First-principles data

Q: What does PET-MAD-S 1.6 (machine-learned potential) give for trigonal SSeSn [P-3m1, trigonal] (remark: doubtful: it includes the strain energy of another functional's geometry)?
A: The formation enthalpy is -0.45 eV per atom.

Task: estimate the DFT (r2SCAN) result for orthorhombic C3HfNbTa [Imm2, orthorhombic].
Answer: formation enthalpy -0.88 eV per atom

Task: estimate the hybrid DFT (HSE06) result for triclinic O9Pr3Re2 [P-1, triclinic].
Answer: formation enthalpy -2.63 eV per atom

Q: What does DFT (r2SCAN) give for orthorhombic PbSn2Y3Zr2 [Cmcm, orthorhombic]?
A: The formation enthalpy is -0.71 eV per atom.

Task: estimate the DFT (r2SCAN) result for trigonal Br2C2Zr3 [P-3m1, trigonal].
Answer: formation enthalpy -1.31 eV per atom

Q: What does r²SCAN+rVV10 give for Ba2Cd3Bi4 [Cmce]?
A: The formation enthalpy is -0.60 eV per atom.

Task: estimate the DFT (PBEsol) result for Ca2MgPt4Al3 [P-4m2].
Answer: formation enthalpy -0.93 eV per atom

Q: What does r²SCAN+rVV10 give for hexagonal Nb3P4 [P6_3/mmc, hexagonal]?
A: The formation enthalpy is -0.89 eV per atom.

Task: estimate the r²SCAN+rVV10 result for hexagonal AlBe6SiSr4 [P-6m2, hexagonal].
Answer: formation enthalpy 0.18 eV per atom

Q: What does DFT-LDA give for cubic BaLa2Se4 [Fd-3m, cubic] (remark: doubtful: it includes the strain energy of another functional's geometry)?
A: The formation enthalpy is -1.89 eV per atom.

Q: What does SevenNet-l3i5 (machine-learned potential) give for Sc4AlSeS2 [P2/m]?
A: The formation enthalpy is -1.37 eV per atom.

Q: What does DFT (PBEsol) give for ScC2 [C2/m]?
A: The formation enthalpy is -0.33 eV per atom.

Task: estimate the DFT (r2SCAN) result for monoclinic Ba2GePd6Te [C2/m, monoclinic].
Answer: formation enthalpy -0.69 eV per atom

Task: estimate the DFT (r2SCAN) result for rhombohedral AuCuO2 [R-3m, rhombohedral].
Answer: formation enthalpy -0.49 eV per atom

Task: estimate the r²SCAN+rVV10 result for SrIn4S7 [Pmmn].
Answer: formation enthalpy -0.99 eV per atom

Task: estimate the r²SCAN+U result for a substitutionally disordered alloy of Ni0.7Mg0.3Au2F8 [P2_1/c, monoclinic].
Answer: formation enthalpy -1.64 eV per atom